| Crystal | Space group | Method | Result |
|---|---|---|---|
| Zr2PdZn16 | R3m | r2SCAN | ρλ along the worst axis 21.3 ×10⁻¹⁶ Ω m² |
| tantalum hemicarbide | Pbcn, No. 60 | r2SCAN | ρλ along the worst axis 32.3 ×10⁻¹⁶ Ω m² |
| YGa6Al5 intermetallic | Cmmm, No. 65 | r2SCAN | ρλ along the worst axis 11.3 ×10⁻¹⁶ Ω m² |
| Sc5Pt4Al intermetallic | P4/mmm, No. 123 | r2SCAN | ρλ along the worst axis 14.1 ×10⁻¹⁶ Ω m² |
| MgFe5Rh6 | Immm | r2SCAN | ρλ along the worst axis 19.5 ×10⁻¹⁶ Ω m²; spin polarisation of the current 73 % |
| barium zinc bismuth antimonide Ba3Zn2Bi2Sb2 | C2/m, No. 12 | r²SCAN+rVV10 | ρλ along the worst axis 655 ×10⁻¹⁶ Ω m² |
| LiDySn intermetallic | P63mc, No. 186 | r2SCAN | ρλ along the worst axis 72.3 ×10⁻¹⁶ Ω m² |
| Ba2CuGa3Al4 intermetallic | P-4m2, No. 115 | r2SCAN | ρλ along the worst axis 46.6 ×10⁻¹⁶ Ω m² |
| Zr2CoP | Amm2 | r2SCAN | ρλ along the worst axis 32.9 ×10⁻¹⁶ Ω m² |
| lanthanum cobalt antimonide La4CoSb2 | I4/mmm, No. 139 | r²SCAN+rVV10 | ρλ along the worst axis 31.3 ×10⁻¹⁶ Ω m² |
| MgNi15Sn4 intermetallic | P4/mmm, No. 123 | r2SCAN | ρλ along the worst axis 44.1 ×10⁻¹⁶ Ω m²; spin polarisation of the current 26 % |
| Sr4Cu2Zn3 intermetallic | C2/m, No. 12 | r2SCAN | ρλ along the worst axis 31.0 ×10⁻¹⁶ Ω m² |
| Ag2AuZn6 intermetallic | C2/m, No. 12 | r2SCAN | ρλ along the worst axis 10.4 ×10⁻¹⁶ Ω m² |
| CoSn3 intermetallic | P21/m, No. 11 | r2SCAN | ρλ along the worst axis 33.3 ×10⁻¹⁶ Ω m²; spin polarisation of the current 85 % |
| Ni7Pd5 intermetallic | C2/m, No. 12 | r2SCAN | ρλ along the worst axis 14.5 ×10⁻¹⁶ Ω m²; spin polarisation of the current 55 % |
| Mg3Au4 intermetallic | R-3, No. 148 | r2SCAN | ρλ along the worst axis 13.0 ×10⁻¹⁶ Ω m² |
| nickel rhodium antimonide Ni2RhSb6 | P-31m, No. 162 | r2SCAN | ρλ along the worst axis 36.0 ×10⁻¹⁶ Ω m² |
| TiPtGa2 intermetallic | P4/mmm, No. 123 | r2SCAN | ρλ along the worst axis 12.1 ×10⁻¹⁶ Ω m² |
| Ca5Mg3 | Cmmm | r2SCAN | ρλ along the worst axis 21.4 ×10⁻¹⁶ Ω m² |
| MnFe | P4/nmm | r2SCAN | ρλ along the worst axis 19.8 ×10⁻¹⁶ Ω m² |
| CrRh2Ir5 intermetallic | I4/mmm, No. 139 | r2SCAN | ρλ along the worst axis 7.78 ×10⁻¹⁶ Ω m²; spin polarisation of the current 42 % |
| Ag6Au2Sb | Immm | r2SCAN | ρλ along the worst axis 19.1 ×10⁻¹⁶ Ω m² |
| copper germanide Cu5Ge | C2/m, No. 12 | r2SCAN | ρλ along the worst axis 9.60 ×10⁻¹⁶ Ω m² |
| NbRh5 | Cmmm | r2SCAN | ρλ along the worst axis 12.1 ×10⁻¹⁶ Ω m² |